Computed values

- Co3Se4 (C2/m): r2SCAN meta-GGA D(EF) 0.10 per eV per atom
- Sr2RuPtIn4 (Amm2): r2SCAN meta-GGA D(EF) 0.56 per eV per atom
- YNiGa6 (P4/mmm): r2SCAN meta-GGA D(EF) 0.23 per eV per atom
- La₂Pd₅Pt (Pbam, orthorhombic): r2SCAN meta-GGA D(EF) 0.24 per eV per atom
- Cu₃Ge₄PdY₂ (P4̄m2, tetragonal): r2SCAN meta-GGA D(EF) 0.31 per eV per atom
- hafnium dodecaboride (HfB₁₂) (Fm3̄m, cubic): r2SCAN meta-GGA D(EF) 0.095 per eV per atom
- WPd2Pt3 (P2/m): r2SCAN meta-GGA D(EF) 0.75 per eV per atom
- IrNi₄Rh₃ (C2/m, monoclinic): r2SCAN meta-GGA D(EF) 1.13 per eV per atom